At the DFT-r2SCAN level, tetragonal LaZnAl2Si (space group I4mm) shows a temperature coefficient of resistance (TCR) at 300 K of 0.38 % per K, an electrical resistivity at 77 K of 3.5 μΩ·cm, an electrical resistivity ρ at 300 K of a 8 nm wire oriented along the most favourable of the three axes of 32 μΩ·cm, a current-weighted MFP at 300 K of 6.0 nm, a Drude relaxation time at 300 K of 8.0 fs and a Wiedemann–Franz electronic thermal conductivity at 300 K of 29 W/(m·K).

According to DFT-r2SCAN, rock-salt ThC (space group Fm-3m) has a temperature coefficient of resistance (TCR) at 300 K of 0.39 % per K, an electrical resistivity at 77 K of 6.0 μΩ·cm, an electrical resistivity ρ at 300 K of a 8 nm wire oriented along the most favourable of the three axes of 75 μΩ·cm, a current-weighted MFP at 300 K of 4.9 nm, a Drude relaxation time at 300 K of 7.9 fs and a Wiedemann–Franz electronic thermal conductivity at 300 K of 14 W/(m·K).

At the DFT-r2SCAN level, rhombohedral Sc2In2N (space group R-3m) shows a temperature coefficient of resistance (TCR) at 300 K of 0.38 % per K, an electrical resistivity at 77 K of 3.5 μΩ·cm, an electrical resistivity ρ at 300 K of a 8 nm wire oriented along the most favourable of the three axes of 24 μΩ·cm, a current-weighted MFP at 300 K of 6.6 nm, a Drude relaxation time at 300 K of 8.8 fs and a Wiedemann–Franz electronic thermal conductivity at 300 K of 33 W/(m·K).

According to PBEsol + spin-orbit coupling, CuAl2-type Ta2Ni (space group I4/mcm) has a temperature coefficient of resistance (TCR) at 300 K of 0.36 % per K, an electrical resistivity at 77 K of 9.0 μΩ·cm, an electrical resistivity ρ at 300 K of a 8 nm wire oriented along the most favourable of the three axes of 46 μΩ·cm, a current-weighted MFP at 300 K of 2.3 nm, a Drude relaxation time at 300 K of 6.8 fs and a Wiedemann–Franz electronic thermal conductivity at 300 K of 14 W/(m·K).

At the DFT-r2SCAN level, cubic TiW7 (space group Im-3m) shows a temperature coefficient of resistance (TCR) at 300 K of 0.37 % per K, an electrical resistivity at 77 K of 0.72 μΩ·cm, an electrical resistivity ρ at 300 K of a 8 nm wire oriented along the most favourable of the three axes of 23 μΩ·cm, a current-weighted MFP at 300 K of 24 nm, a Drude relaxation time at 300 K of 26 fs and a Wiedemann–Franz electronic thermal conductivity at 300 K of 130 W/(m·K).

According to PBEsol + spin-orbit coupling, alpha-Ce (space group Fm-3m) has a temperature coefficient of resistance (TCR) at 300 K of 0.34 % per K, an electrical resistivity at 77 K of 3.4 μΩ·cm, an electrical resistivity ρ at 300 K of a 8 nm wire oriented along the most favourable of the three axes of 27 μΩ·cm, a current-weighted MFP at 300 K of 5.4 nm, a Drude relaxation time at 300 K of 14 fs and a Wiedemann–Franz electronic thermal conductivity at 300 K of 45 W/(m·K).

At the DFT-r2SCAN level, tetragonal VWMo6 (space group P4/mmm) shows a temperature coefficient of resistance (TCR) at 300 K of 0.39 % per K, an electrical resistivity at 77 K of 0.64 μΩ·cm, an electrical resistivity ρ at 300 K of a 8 nm wire oriented along the most favourable of the three axes of 17 μΩ·cm, a current-weighted MFP at 300 K of 14 nm, a Drude relaxation time at 300 K of 15 fs and a Wiedemann–Franz electronic thermal conductivity at 300 K of 110 W/(m·K).

At the DFT-r2SCAN level, tetragonal Hf2Si (space group I4/mcm) shows a temperature coefficient of resistance (TCR) at 300 K of 0.37 % per K, an electrical resistivity at 77 K of 3.6 μΩ·cm, an electrical resistivity ρ at 300 K of a 8 nm wire oriented along the most favourable of the three axes of 22 μΩ·cm, a current-weighted MFP at 300 K of 10 nm, a Drude relaxation time at 300 K of 17 fs and a Wiedemann–Franz electronic thermal conductivity at 300 K of 32 W/(m·K).

At the PBEsol + spin-orbit coupling level, fluorite-type PtGa2 (space group Fm-3m) shows a temperature coefficient of resistance (TCR) at 300 K of 0.35 % per K, an electrical resistivity at 77 K of 2.5 μΩ·cm, an electrical resistivity ρ at 300 K of a 8 nm wire oriented along the most favourable of the three axes of 22 μΩ·cm, a current-weighted MFP at 300 K of 7.3 nm, a Drude relaxation time at 300 K of 6.6 fs and a Wiedemann–Franz electronic thermal conductivity at 300 K of 61 W/(m·K).

At the DFT-r2SCAN level, LaNi2Si (space group R-3m) shows a temperature coefficient of resistance (TCR) at 300 K of 0.36 % per K, an electrical resistivity at 77 K of 2.7 μΩ·cm, an electrical resistivity ρ at 300 K of a 8 nm wire oriented along the most favourable of the three axes of 21 μΩ·cm, a current-weighted MFP at 300 K of 7.6 nm, a Drude relaxation time at 300 K of 12 fs and a Wiedemann–Franz electronic thermal conductivity at 300 K of 45 W/(m·K).

According to DFT-r2SCAN, orthorhombic LaPdIn4 (space group Cmcm) has a temperature coefficient of resistance (TCR) at 300 K of 0.34 % per K, an electrical resistivity at 77 K of 5.4 μΩ·cm, an electrical resistivity ρ at 300 K of a 8 nm wire oriented along the most favourable of the three axes of 40 μΩ·cm, a current-weighted MFP at 300 K of 9.0 nm, a Drude relaxation time at 300 K of 11 fs and a Wiedemann–Franz electronic thermal conductivity at 300 K of 29 W/(m·K).

According to PBEsol + spin-orbit coupling, cubic BaPtSi (space group P2_13) has a temperature coefficient of resistance (TCR) at 300 K of 0.37 % per K, an electrical resistivity at 77 K of 7.0 μΩ·cm, an electrical resistivity ρ at 300 K of a 8 nm wire oriented along the most favourable of the three axes of 91 μΩ·cm, a current-weighted MFP at 300 K of 12 nm, a Drude relaxation time at 300 K of 24 fs and a Wiedemann–Franz electronic thermal conductivity at 300 K of 17 W/(m·K).

According to DFT-r2SCAN, tetragonal LaRuSi (space group P4/nmm) has a temperature coefficient of resistance (TCR) at 300 K of 0.36 % per K, an electrical resistivity at 77 K of 9.9 μΩ·cm, an electrical resistivity ρ at 300 K of a 8 nm wire oriented along the most favourable of the three axes of 55 μΩ·cm, a current-weighted MFP at 300 K of 3.1 nm, a Drude relaxation time at 300 K of 7.3 fs and a Wiedemann–Franz electronic thermal conductivity at 300 K of 14 W/(m·K).

At the DFT-r2SCAN level, half-Heusler MgPtSb shows a temperature coefficient of resistance (TCR) at 300 K of 0.35 % per K, an electrical resistivity at 77 K of 2.2 μΩ·cm, an electrical resistivity ρ at 300 K of a 8 nm wire oriented along the most favourable of the three axes of 23 μΩ·cm, a current-weighted MFP at 300 K of 10 nm, a Drude relaxation time at 300 K of 11 fs and a Wiedemann–Franz electronic thermal conductivity at 300 K of 63 W/(m·K).